{"compound": "ZnTiN2 (zinc titanium nitride)", "space_group": "Pna21, No. 33", "method": "r2SCAN", "magnetic moment [μ_B/atom]": 0.00}